Calculated properties

* Ag2Ca2Si (No. 15): r2SCAN formation energy -0.35 eV per atom
* SnAg3Au3In5 (P3m1): PBEsol formation energy -0.06 eV per atom
* Tl2GeS (No. 122): LDA formation energy 0.03 eV per atom
* TeSe3O8 (No. 5): r2SCAN formation energy -0.76 eV per atom
* In4Au (No. 68): r2SCAN formation energy -0.16 eV per atom
* Sr3SeO6 (No. 148): TM formation energy -2.24 eV per atom
* OsCuNaO5 (No. 15): r2SCAN+U formation energy -1.19 eV per atom
* ScCuTe2 (No. 156): r2SCAN+rVV10 formation energy -0.89 eV per atom